Simulation summary

PET-MAD-S 1.6 (machine-learned potential) predicts that YNbCN (space group P-6m2) has a cell volume V of 102.4 Å³ and a number of atoms in the cell of 8.
PBEsol predicts that HfNb2CN2 (space group Immm) has a cell volume V (12 atoms) of 132.0 Å³.
optB88-vdW predicts that In4AsPSb2 (space group I-4) has a cell volume V (16 atoms) of 518.2 Å³ and a volume per atom of 32.39 Å³.
WC gives hcp Ni (space group P63/mmc) a cell volume V (2 atoms) of 20.95 Å³ and a volume per atom of 10.48 Å³.
r2SCAN predicts that Zn2GaPN4 (space group Pmn21) has a cell volume V (Z = 2) of 169.8 Å³.
r2SCAN gives WPd9Zn2 (space group P4/mmm) a cell volume V (12 atoms) of 175.9 Å³ and a volume per atom of 14.66 Å³.
PBEsol gives Hg2AsF (space group P3m1) a cell volume V (Z = 1) of 91.09 Å³ and a volume per atom of 22.77 Å³.
PBEsol gives BaAg2Br8 (space group I422) a cell volume V of 685.8 Å³, a number of atoms in the cell of 22 and a volume per atom of 31.17 Å³.
r²SCAN+rVV10 gives CaF2-type nickel disilicide a cell volume V (12 atoms) of 155.2 Å³.
HSE06 gives SrB2SiO6 (space group R-3) a cell volume V (hexagonal axes, 30 atoms) of 305.6 Å³.
r2SCAN gives CZGeSe (space group C2) a cell volume V of 348.6 Å³ and a number of formula units Z of 2.
r2SCAN gives La2Mg4CoPd (space group Amm2) a cell volume V (Z = 2) of 377.1 Å³ and a volume per atom of 23.57 Å³.
r2SCAN gives CsLuCdS3 (space group R3m) a cell volume V (hexagonal axes) of 488.9 Å³ and a number of formula units Z of 3.
PBEsol predicts that Mg2ZnCdPt2O8 (space group Imm2) has a cell volume V of 323.6 Å³ and a number of formula units Z of 2.
PBE+U predicts that RbLi7Co2O6 (space group C2/m) has a cell volume V of 373.4 Å³ and a number of formula units Z of 2.
PET-MAD-S 1.6 (machine-learned potential) predicts that MgCu4S5 (space group I-4) has a cell volume V of 363.9 Å³, a number of formula units Z of 2 and a volume per atom of 18.19 Å³.